Calculated properties

Formula  Symmetry  Method  me*[100] [mₑ]  Electron m* (∥ c) [mₑ]  Electron mass parallel to the b-axis [mₑ]
WMoO4  Cmmm  r2SCAN+U  0.34  0.50  30